Calculated properties

With r2SCAN with HSE06 band edges, we obtain for the point defect N_{S} in In₂Cu₂Se₃S (C2) an ε(0/1-) − E_v of 0.04 eV and an E_c − ε(0/1-) of 0.84 eV. Calculations on Sn vacancy in Ag2CdSnS4 (I-42m) with r2SCAN+rVV10 with HSE06 band edges (remark: further charges may be stable) yield an ε(2+/0) − E_v of 0.67 eV and an E_c − ε(2+/0) of 0.65 eV. Calculations on the point defect Cl_{O} in H-type lanthanum disilicate (P1̄) (site multiplicity 2, Wyckoff letter i, coordinates 0.06, 0.98, 0.15) with HSE yield an ε(1+/1-) − E_v of 4.79 eV and an E_c − ε(1+/1-) of 2.09 eV. Calculations on the point defect Zrᵢ in ZrSr₂O₄ (Pbam) with DD-RSH-CAM (remark: further charges may be stable) yield an ε(1+/0) − E_v of 5.28 eV and an E_c − ε(1+/0) of 1.27 eV. With HSE, we obtain for the point defect V_{N} in aluminum nitride (AlN) (remark: at or just beyond a band edge in HSE06) an ε(2-/3-) − E_v of 5.86 eV and an E_c − ε(2-/3-) of -0.26 eV. Calculations on the point defect Hᵢ in Al₄CdSb₄S (R3m) with HSE yield an ε(1+/1-) − E_v of 0.62 eV and an E_c − ε(1+/1-) of 0.73 eV. With r2SCAN with HSE06 band edges, we obtain for Cr on Ga's site in SrGa2Si2O8 (C2/c) (site 8f at 0.13 0.07 0.88) an ε(0/1-) − E_v of 4.64 eV, an E_c − ε(0/1-) of 1.22 eV, an ε(1-/2-) − E_v of 5.59 eV and an E_c − ε(1-/2-) of 0.27 eV. With HSE, we obtain for C on Si's site next to In on Si's site in diamond cubic Si (Fd-3m) an ε(0/1-) − E_v of 0.11 eV and an E_c − ε(0/1-) of 1.04 eV. Calculations on the point defect La_{Ba} in ZnBaAsF (P4/nmm) with HSE yield an ε(1+/0) − E_v of 0.99 eV and an E_c − ε(1+/0) of 0.01 eV. With HSE, we obtain for the Hf_{In}–V_{Ga} complex in IGZO (InGaZnO₄) (P2/m) (ordered arrangement of the alloy atoms) (remark: Hf_In–v_Ga(+3) can rearrange into a lower defect; the host may rearrange around Hf_In–v_Ga(+3); Hf_In–v_Ga(+2) can rearrange into a lower defect; the host may rearrange around Hf_In–v_Ga(+2); Hf_In–v_Ga can rearrange into a lower defect) an ε(3+/2+) − E_v of 0.48 eV and an E_c − ε(3+/2+) of 2.50 eV. With r2SCAN with HSE06 band edges, we obtain for the point defect V_{F} in AlGaF₆ (R3̄) an ε(1+/0) − E_v of 6.52 eV, an E_c − ε(1+/0) of 2.41 eV, an ε(0/1-) − E_v of 6.52 eV and an E_c − ε(0/1-) of 2.41 eV. With HSE, we obtain for the F_{O}–Si_{Ga} complex in monoclinic gallia (remark: F_O–Si_Ga(0) has rearranged away from the named sites; at or just beyond a band edge in HSE06) an ε(2+/0) − E_v of 4.33 eV and an E_c − ε(2+/0) of -0.15 eV. Calculations on holes trapped by the film itself in LaAlO₃ glass (⟨…⟩ over sites) with HSE (remark: this method failed its lab check; a learned potential made the glass) yield an ε(2+/1+) − E_v of 1.54 eV, an E_c − ε(2+/1+) of 3.73 eV, an ε(1+/0) − E_v of 0.91 eV, an E_c − ε(1+/0) of 4.36 eV, an ε(2+/0) − E_v of 1.22 eV and an E_c − ε(2+/0) of 4.04 eV. With DD-RSH-CAM, we obtain for the point defect Hᵢ in Zn₂La₂O₅ (Pnma) an ε(1+/1-) − E_v of 3.03 eV and an E_c − ε(1+/1-) of 1.69 eV. With HSE, we obtain for the point defect V_{Zn} in SnZnBaS₄ (Fdd2) (Wyckoff site 16b, x = 0.07, y = 0.13, z = 0.21) an ε(0/2-) − E_v of 1.54 eV and an E_c − ε(0/2-) of 1.88 eV. With r2SCAN with HSE06 band edges, we obtain for the point defect V_{Sr} in strontium stannate (SrSnO₃) (Cmcm) (remark: further charges may be stable) an ε(1-/2-) − E_v of 1.78 eV and an E_c − ε(1-/2-) of 2.34 eV. Calculations on the point defect Ca_{Y} in InMgYS₄ (Imma) with r2SCAN with HSE06 band edges (remark: further charges may be stable) yield an ε(0/1-) − E_v of 0.47 eV and an E_c − ε(0/1-) of 1.25 eV. With r2SCAN+rVV10 with HSE06 band edges, we obtain for the point defect V_{Se} in HgMgSe₂ (P4̄m2) an ε(2+/0) − E_v of 0.83 eV and an E_c − ε(2+/0) of 0.68 eV. Calculations on V on As's site in stibioclaudetite (SbAsO3) (P21/c) with r2SCAN+rVV10 with HSE06 band edges yield an ε(2+/1+) − E_v of 1.27 eV, an E_c − ε(2+/1+) of 3.23 eV, an ε(1+/0) − E_v of 1.99 eV, an E_c − ε(1+/0) of 2.51 eV, an ε(0/1-) − E_v of 3.34 eV and an E_c − ε(0/1-) of 1.16 eV. Calculations on the point defect Seᵢ in BiYSe₃ (P2₁/m) with HSE (remark: further charges may be stable) yield an ε(4+/3+) − E_v of 0.27 eV, an E_c − ε(4+/3+) of 1.65 eV, an ε(3+/2+) − E_v of 0.39 eV, an E_c − ε(3+/2+) of 1.53 eV, an ε(2+/0) − E_v of 0.44 eV and an E_c − ε(2+/0) of 1.48 eV. Calculations on the Ga_{Zr}–Si_{Zr} complex in monoclinic zirconium oxide with HSE (remark: some electrons of Ga_Zr–Si_Zr(-3) may be the host's own; the host may rearrange around Ga_Zr–Si_Zr(-3); a level of Ga_Zr–Si_Zr may be missing) yield an ε(1-/3-) − E_v of 5.12 eV. With HSE, we obtain for Ti on Si's site in beta-Si3N4 (P63/m) an ε(0/1-) − E_v of 3.60 eV, an E_c − ε(0/1-) of 2.18 eV, an ε(1-/2-) − E_v of 5.40 eV and an E_c − ε(1-/2-) of 0.38 eV. Calculations on S vacancy in SrSbS2F (P-1) (site 2i at 0.22 0.96 0.19) with DD-RSH-CAM (remark: further charges may be stable) yield an ε(2+/1+) − E_v of 1.69 eV, an E_c − ε(2+/1+) of 0.76 eV, an ε(1+/0) − E_v of 1.71 eV and an E_c − ε(1+/0) of 0.74 eV. Calculations on the point defect Hᵢ in ilmenite-type zinc metastannate with HSE yield an ε(1+/0) − E_v of 3.34 eV and an E_c − ε(1+/0) of 0.02 eV.